First-principles data

## Rb2MgZnF6 in P4/mmm
r2SCAN results
lattice parameter along the a axis: 5.773 angstrom
lattice constant c: 4.078 angstrom

## lead chloroiodide (PbICl) in Pnma
r2SCAN+rVV10 results
elastic constant C44: 25.5 GPa
elastic constant C55: 11.9 GPa
elastic constant C66: 19.5 GPa

## PS6Y3 in Cmc21
r2SCAN results
shear modulus G: 20.9 GPa
E: 55.4 GPa
Poisson ratio (ν): 0.33
density: 3.42 g/cm3
K: 52.8 GPa
universal anisotropy index A^U: 1.5

## C4H16Cl2N2O10 in P21/c
r2SCAN+rVV10 results
average Bader charge of C: 0.28 e
average Bader charge of H: 0.34 e
average Bader charge of O: -1.09 e
average Bader charge of N: -1.12 e
average Bader charge of Cl: 3.31 e

## In5Sn in C2/m
r2SCAN results
400–700 nm absorption cross section per volume of a sphere in water in the small-particle limit: 4.7 μm²/μm³
700–1350 nm absorption cross section per volume of a sphere in water in the small-particle limit: 1.8 μm²/μm³

## magnesium silicon diphosphide (MgSiP2) in Pna21, holes
r2SCAN + spin-orbit coupling results
S at carrier concentration 1e+18 cm⁻³ and T = 600 K: 600 μV K⁻¹
S at carrier concentration 1e+19 cm⁻³ and T = 600 K: 404 μV K⁻¹
S at carrier concentration 1e+20 cm⁻³ and T = 600 K: 229 μV K⁻¹
S at carrier concentration 1e+21 cm⁻³ and T = 600 K: 130 μV K⁻¹

## Ba-Mg compound Ba3Mg2 in P-3m1
r2SCAN results
unscreened plasma frequency: 2.48 eV
root-mean-square Fermi velocity: 3.42 ×10⁵ m/s
bulk resistivity × electron mean free path: 29.1 ×10⁻¹⁶ Ω m²
minimum unscreened plasma frequency: 2.47 eV
maximum Drude plasma frequency: 2.51 eV
product of resistivity and electron mean free path along the most favourable axis: 28.4 ×10⁻¹⁶ Ω m²

## MgNi2Zn2 in P4/mbm
r2SCAN results
nearest-neighbour bond length d(Ni–Zn): 2.42 angstrom
nearest-neighbour spacing d(Mg–Mg): 2.72 angstrom

## MgCd4S5 in I-4, interstitial H
HSE06 results
(−/+) CTL above the VBM: 2.21 eV
(−/+) CTL below the CBM: 0.37 eV

## yttrium silver sulfide (YAgS2) in P2/m, (100) facet, d_slab = 13.0 Å
r2SCAN+SOC results
conduction band minimum below the vacuum level: 2.66 eV

## Sc-Ru compound Sc5Ru3 in P63/mcm
r2SCAN results
ΔHf: -0.45 eV atom⁻¹

## Ca-Ce-Ir compound Ca2CeIr in Cmcm
HSE06 results
calculated VBM–CBM gap: 0.00 eV